Calculated properties

formula & space group & method & states at the Fermi level [per eV per atom] \\
\hline
TaNiRhPt & No. 119 & r2SCAN meta-GGA & 0.70 \\
ScZrIr & No. 62 & r2SCAN meta-GGA & 0.89 \\